Computed values

Within r²SCAN, harmonic, orthorhombic SrSnO3 [Pnma] is found to have a r2SCAN ratio of the top to the bottom of the first phonon gap (1 if gapless) of 1.09, a ZPVE (r²SCAN) of 57.9 meV/atom and a r2SCAN phonon entropy S$_{ph}$(298 K) of 112.0 J/(mol K).

Ti$_3$Ni$_{20}$P$_6$ [Fm$\bar{3}$m, No. 225] was studied in r²SCAN, harmonic, where its r2SCAN ratio of the top to the bottom of the first phonon gap (1 if gapless) equals 1.31, its ZPVE (r²SCAN) equals 41.7 meV/atom and its r2SCAN phonon entropy S$_{ph}$(298 K) equals 844 J/(mol K).

Ni3Sn-type lanthanum trialuminide (LaAl3) was studied in r²SCAN, harmonic, where its r2SCAN ratio of the top to the bottom of the first phonon gap (1 if gapless) equals 1.13, its ZPVE (r²SCAN) equals 37.5 meV/atom and its r2SCAN phonon entropy S$_{ph}$(298 K) equals 115.2 J/(mol K).

Within r²SCAN+rVV10, harmonic, CaB2C2 [I4/mcm] is found to have a r2SCAN ratio of the top to the bottom of the first phonon gap (1 if gapless) of 1.03, a ZPVE (r²SCAN) of 115.0 meV/atom and a r2SCAN phonon entropy S$_{ph}$(298 K) of 54.5 J/(mol K).

Within r²SCAN, harmonic, LiMgH$_3$ [R$\bar{3}$, No. 148] is found to have a r2SCAN ratio of the top to the bottom of the first phonon gap (1 if gapless) of 1.51, a ZPVE (r²SCAN) of 128.1 meV/atom and a r2SCAN phonon entropy S$_{ph}$(298 K) of 52.5 J/(mol K).

Within r²SCAN, harmonic, Y$_5$Ge$_3$ [P6$_3$/mcm, No. 193] is found to have a r2SCAN ratio of the top to the bottom of the first phonon gap (1 if gapless) of 1, a ZPVE (r²SCAN) of 25.2 meV/atom and a r2SCAN phonon entropy S$_{ph}$(298 K) of 300.0 J/(mol K).

Within harmonic phonons (r²SCAN+rVV10, with PBEsol+U's Born charges), CuMn2P2N5 [Cmc21] is found to have a r2SCAN ratio of the top to the bottom of the first phonon gap (1 if gapless) of 1.02, a ZPVE (r²SCAN) of 87.3 meV/atom, a r2SCAN phonon entropy S$_{ph}$(298 K) of 166 J/(mol K) and a harmonic heat capacity C$_V$ at 298 K (r2SCAN) of 165 J/(mol K).

Tl$_2$Cd$_2$TeO$_6$ [C2/m, No. 12] was studied in r²SCAN, harmonic, where its r2SCAN ratio of the top to the bottom of the first phonon gap (1 if gapless) equals 1.04, its ZPVE (r²SCAN) equals 50.0 meV/atom and its r2SCAN phonon entropy S$_{ph}$(298 K) equals 334 J/(mol K).

TlGaO2(OH)2 [Cm] was studied in r²SCAN+rVV10, harmonic, where its r2SCAN ratio of the top to the bottom of the first phonon gap (1 if gapless) equals 1.65, its ZPVE (r²SCAN) equals 118.4 meV/atom and its r2SCAN phonon entropy S$_{ph}$(298 K) equals 133.6 J/(mol K).

Within r²SCAN, harmonic, kyawthuite (bismuth antimonate) (BiSbO4) is found to have a r2SCAN ratio of the top to the bottom of the first phonon gap (1 if gapless) of 1.06, a ZPVE (r²SCAN) of 65.4 meV/atom and a r2SCAN phonon entropy S$_{ph}$(298 K) of 126.0 J/(mol K).

Within r²SCAN, harmonic, chalcopyrite silver aluminum selenide (AgAlSe2) is found to have a r2SCAN ratio of the top to the bottom of the first phonon gap (1 if gapless) of 1.53, a ZPVE (r²SCAN) of 31.7 meV/atom and a r2SCAN phonon entropy S$_{ph}$(298 K) of 151.6 J/(mol K).

Within r²SCAN, harmonic, Hf$_4$N$_5$ [I4/m, No. 87] is found to have a r2SCAN ratio of the top to the bottom of the first phonon gap (1 if gapless) of 1.4, a ZPVE (r²SCAN) of 63.7 meV/atom and a r2SCAN phonon entropy S$_{ph}$(298 K) of 190.8 J/(mol K).

La$_7$Y$_{24}$GaO$_{48}$ [R$\bar{3}$, No. 148] (element: Ga) was studied in r²SCAN, harmonic, where its r2SCAN ratio of the top to the bottom of the first phonon gap (1 if gapless) equals 1.05, its ZPVE (r²SCAN) equals 56.3 meV/atom, its r2SCAN phonon entropy S$_{ph}$(298 K) equals 1712 J/(mol K), its Ga phonon band center from r2SCAN equals 173 1/cm, its r²SCAN average force constant of gallium equals 151 N/m and its single-axis r.m.s. atomic displacement √⟨u²⟩ of Ga at T = 0 K (r2SCAN meta-GGA) equals 0.0408 Å.

TiS [P63/mmc] was studied in r²SCAN, harmonic, where its r2SCAN ratio of the top to the bottom of the first phonon gap (1 if gapless) equals 1, its ZPVE (r²SCAN) equals 48.3 meV/atom and its r2SCAN phonon entropy S$_{ph}$(298 K) equals 45.0 J/(mol K). As measured, TiS (P63/mmc) has a standard entropy of 56.48 J/(mol K) (298 K).

Sc$_2$Pt$_6$B [R$\bar{3}$m, No. 166] was studied in r²SCAN, harmonic, where its r2SCAN ratio of the top to the bottom of the first phonon gap (1 if gapless) equals 2.17, its ZPVE (r²SCAN) equals 32.5 meV/atom and its r2SCAN phonon entropy S$_{ph}$(298 K) equals 330.3 J/(mol K).

Ba$_3$Ga$_2$Ge$_4$ [P31m, No. 157] was studied in r²SCAN, harmonic, where its r2SCAN ratio of the top to the bottom of the first phonon gap (1 if gapless) equals 1, its ZPVE (r²SCAN) equals 21.9 meV/atom and its r2SCAN phonon entropy S$_{ph}$(298 K) equals 379.8 J/(mol K).